SrFePO4F2(001) surface (space group P21/c, No. 14) (top layer O, then O (out of SrPO), F, SrP (out of SrPO) and O2F, from the bulk band edges) was studied in DFT-HSE06, where its VBM depth below vacuum equals 8.43 eV.
BaSr4O5 (space group C2/m) was studied in DFT-r2SCAN, where its pressure shift rate of the highest-frequency vibrational mode equals 4.9 cm-1/GPa, its mode Grüneisen parameter of the highest-frequency phonon equals 1.06, its lowest mode gamma of vibrations at 50 cm-1 or higher equals 0.9 and its B equals 88 GPa.
Within DFT (LDA), CsLiZnO2 (space group I-4m2) (remark: without LO-TO splitting) is found to have a maximum zone-center phonon frequency (no LO-TO splitting) of 541 1/cm.
Within DFT-r2SCAN, Pb4GdSb3O13 (space group R3m) is found to have a μ_0M_s of 0.26 T.
Within DFT-r2SCAN, Nb9O25P (space group C2, No. 5) is found to have a n(Nb 4d) per atom summed over filled states of 2.5, a band center ε_4d − E_VBM of occupied Nb states of -3.73 eV, a n(P 3p) per atom summed over filled states of 1.0, a band center ε_3p − E_VBM of occupied P states of -5.31 eV, a n(O 2p) per atom summed over filled states of 4.8 and a band center ε_2p − E_VBM of occupied O states of -2.49 eV.
C3H5N5O2 (space group C2/c) was studied in DFT-HSE06, where its computed band gap E_g equals 4.55 eV.
La2ScAg2 (space group P4/mbm) was studied in DFT-r2SCAN, where its width of the hyperbolic frequency range equals 0.00 eV and its interband ε_2 averaged over 800–2500 nm equals 48.
Within Boltzmann equation in r2SCAN, with Zn's mass set to 9, ZnGeAsP (space group I212121, No. 24) (temperature: 300, mass of: Zn, mass: 9.0) is found to have a κ_l,avg (300 K, BTE, r2SCAN, mass of one element modified) of 32.06 W/(m K), a maximum directional κ_L at room temperature from the r2SCAN phonon Boltzmann transport equation with one element's mass modified of 33.38 W/(m K), a lowest directional κ_L at room temperature (r2SCAN, phonon BTE, mass of one element altered) of 30.71 W/(m K), a lattice thermal conductivity anisotropy κ_max/κ_min at room temperature with one element's mass changed (BTE, r2SCAN) of 1.09, a κ_lat (avg., isotopically pure, 300 K, r2SCAN-BTE, mass of one element modified) of 34.64 W/(m K) and a mean relative phonon linewidth at room temperature (BTE, r2SCAN, one element's mass changed) of 0.40 %.